First-principles data

formula & symmetry & system & functional & remark & result \\
\hline
Y$_2$IrZn & P2$_1$/m & - & r²SCAN & - & absorption of a small sphere in water (400 to 700 nm) 20 μm²/μm³; absorption of a small sphere in water (700 to 1350 nm) 6.1 μm²/μm³ \\
Ga$_2$Ge$_2$AsTe & R$\bar{3}$m & - & HSE & - & calculated band gap 0.66 eV \\
Ag$_4$In$_5$Ga$_2$ & P$\bar{1}$ & - & r²SCAN & - & field gradient Vzz (Ga) -5.12 ×10²¹ V/m²; field gradient's asymmetry (Ga) 0.17; quadrupole coupling size (Ga) 21.1 MHz; highest NQR line (Ga) 10.6 MHz \\
C$_{15}$H$_{17}$N$_5$O & P$\bar{1}$ & - & r2SCAN+rVV10 & - & formation energy -0.08 eV/atom \\
TaAs(001)/Bi$_2$O$_2$S(021) interface & - & - & r2SCAN+rVV10 & - & shortest distance across 1.78 Å; interface dipole 0.78 eV \\
Ti$_2$V$_2$Ga$_3$ & Cmmm & - & r²SCAN & - & magnetisation 0.023 T; spin polarisation at Fermi level 2 % \\
Cu$_4$Co$_8$Sn$_3$Si & R$\bar{3}$m & - & GGA-PBEsol & - & density 9.585 g/cm³; mean distance to the nearest neighbour 2.423 Å; lattice constant a 4.075 Å; lattice constant c 40.10 Å; mean distance from the Cu site to its 14 nearest neighbours 2.666 Å \\
Cu2GaAlO4 & P-3m1 & - & r²SCAN & - & volume 10.4 Å³/atom \\
LaScCu2Si2 & P-3m1 & - & r²SCAN & - & states at the Fermi level per eV per atom of its element (La 5d) 0.66; states at the Fermi level per eV per atom of its element (La 4f) 0.040; states at the Fermi level per eV per atom of its element (Sc 3d) 0.56; states at the Fermi level per eV per atom of its element (Cu 3d) 0.11; states at the Fermi level per eV per atom of its element (Si 3p) 0.18 \\
In$_3$Te$_2$Se$_2$ & R$\bar{3}$m & - & r2SCAN+rVV10 & - & ratio of the second-greatest to the greatest of the three principal plasma energies 1; share of sunlight that a flat surface absorbs 60 %; transmittance of daylight through a film 10 nm thick 44 %; plasmonic quality −ε1/ε2 at 633 nm 0.00; reflectance at 633 nm 33 %; contrast of the reflectance between polarisations at 633 nm 5 points \\
Bi$_3$TaO$_7$ & P$\bar{1}$ & Bi self-interstitial (Bi$_\text{i}$), under the most favorable growth conditions for the defect & r2SCAN with HSE06 band edges & further charges may be stable & formation energy with Fermi level in mid gap 2.30 eV \\
La$_2$NiMnO$_6$ & Fm$\bar{3}$m & - & r2SCAN+U & - & calculated least direct gap 2.43 eV \\